Calculated properties

[r²SCAN] rubidium monofluorophosphate (Pnma, orthorhombic): volume of the unit cell (Z = 4) = 507.6 Å³